Simulation summary

NaO6TaW in P3, No. 143 by r2SCANh → energy of formation -2.58 eV per atom
Li2N2Pu in P-3m1, No. 164 by DFT (r2SCAN) → colour CIELAB (L*) 54, colour CIELAB (a*) 2, colour CIELAB (b*) 2, colour CIELAB (C*) 2
amorphous Sb51Ge11Te38 by r2SCAN with HSE06's shift (remark: a learned potential made the glass) → refractive index at 1550 nm 5.899
CuO8P2Sr2 in C2/m, No. 12, absolute temperature 300 K by DFT (r2SCAN) → lattice thermal conductivity (a) 3.2 W/(m K), lattice thermal conductivity (b) 3.5 W/(m K), lattice thermal conductivity (c) 2.5 W/(m K)
C10H11F3O2S in P2_1, No. 4 by hybrid DFT (HSE06) → computed band gap 4.67 eV
Ba5LaO6 in C2/m, No. 12, v_{Ba}^{0} center (site 1 of 3), 36-atom supercell by r2SCAN+D3(BJ)-ATM → density of states within about 0.4 eV of the Fermi level 0.125 states/eV per atom
CuAu-ordered AsGa2Sb by r2SCAN+rVV10 → band centre from the valence band top (filled shells, Sb 5p) -2.97 eV, electrons per atom (filled shells, As 4s) 1.5, band centre from the valence band top (filled shells, As 4s) -11.33 eV, electrons per atom (filled shells, As 4p) 3.6, band centre from the valence band top (filled shells, As 4p) -3.39 eV
Ir5Cd in P4/mmm, on the lattice of Pt5Cd by hybrid DFT (HSE06) → lowest optical phonon at the zone centre (negative if imaginary) 62.73 cm⁻¹
BaInGa in C2/m, (010) surface, ending in BaInGa over BaInGa by DFT (r2SCAN) → surface energy 0.71 J/m²
Hf3O12Y4 in P-1, No. 2, O_{i} center by r2SCAN with HSE06 band edges → zero phonon line (electron capture at charge 0) 4.16 eV
Rh2TaTi5 in P-4m2, No. 115 by DFT-PBEsol (remark: without LO-TO splitting) → top optical phonon 318 cm⁻¹
Bi3NaO10P2 in P1, No. 1 by r2SCAN shifted to the HSE06 gap with spin–orbit coupling → onset of direct absorption at 1 per μm 4.11 eV, computed onset above band gap 0.06 eV, onset of direct absorption at 10 per μm 4.67 eV, direct absorption at 589 nm 0.00 per μm, efficiency of an ideal solar cell 0.5 μm thick by direct absorption 0.0 %
orthorhombic CaGe2O5, Zn_{Ge} center (6-fold site), 1 of 8 replaced by SevenNet-l3i5 (machine-learned potential) → substitution energy 4.21 eV
HoNbO6Sr2 in P2_1/c, No. 14, absolute temperature 300 K by DFT (r2SCAN) → frequency below which heat is carried (50%) 60 cm-1, frequency below which heat is carried (90%) 178 cm-1
Mn2Se6Ta in C2/m, No. 12 by r2SCAN+rVV10 → nearest neighbours (Mn–Se) 2.48 Å, nearest neighbours (Ta–Se) 2.55 Å
BaNiO5Y2 in Immm, No. 71, (011)-oriented surface by r2SCAN+U → surface energy 1.16 J/m²
NbSSe in P-3m1, No. 164, superlattice period 4 + 4 by rev-vdW-DF2 → volume 20.3 Å³ per atom
Ti2Co3Ge in P63/mmc, As substituting for Ge, 1 in 6 by r2SCAN+SOC (remark: doubtful: it includes the strain energy of another functional's geometry) → substitution energy -0.38 eV
gillespite-type CaCrO10Si4 by r2SCAN+U → mean spins with what they induce (Cr) 4 μB
C18H14N2 in Pc by r2SCAN+rVV10 → mean electron mass 3.30 electron masses
Cl6Cs2IrTl in Fm-3m, No. 225 by r2SCAN+rVV10 → mean electron mass 0.51 electron masses
Rh (001) on LiYF4 (101) by r2SCAN+rVV10 → spacing 2.14 Å
C2H12Fe2N2O10P2 in P2_1/c, No. 14 by r2SCAN+U+rVV10 → effective density of valence states at 300 K 5.2e+20 per cm³, distance to the next valence band of its spin 0.00 eV
BaBrNSr in R-3m, No. 166 by hybrid DFT (HSE06) → computed band gap 2.38 eV
Se4SnZn2 in I-4, No. 82, Sb_{Sn} center, growth conditions most conducive to defect formation by r2SCAN+rVV10 with HSE06 band edges → formation energy with Fermi level in mid gap 0.75 eV
P42/mnm MgH2(101) on Pnma Ca2GeO4(100) by r2SCAN+rVV10 with HSE06 band edges → valence offset (film less substrate) 1.11 eV, conduction offset (film less substrate) 0.536 eV
Ca2AgHgF8 in P-1 by DFT (r2SCAN) → distance to the next valence band of its spin 0.04 eV
Cr5Si3 in I4/mcm, No. 140 by DFT (r2SCAN) → elastic constant (C11) 322 GPa, elastic constant (C12) 72.2 GPa, elastic constant (C13) 38.3 GPa, elastic constant (C33) 315 GPa, elastic constant (C44) 115 GPa, elastic constant (C66) 123 GPa
Al4SSe4Te in Pmm2, No. 25, +1.5% biaxial strain parallel to (100) by CHGNet 0.3.0 (machine-learned potential) → energy relative to the unstrained cell 1.160 meV/atom, mean in-plane stress, positive in tension 0.413 GPa
InLa3Pd2RhSn2 in Amm2, No. 38 by DFT (r2SCAN) → unscreened plasma energy of free electrons 2.89 eV, least unscreened plasma energy over polarisations 2.63 eV, lowest plasmon 12.80 eV, sunlight absorbed by an opaque piece 48 %, daylight through a 10 nm film 27 %, width of hyperbolic range 0.00 eV
CoPt (001)/BiFeO3 (11-20) stack by r2SCAN+rVV10 → shortest distance across 1.93 Å, interface dipole 0.18 eV
Au2OSe4Zr in P2_1/m, No. 11 by r2SCAN+rVV10 → volume 22.3 Å³ per atom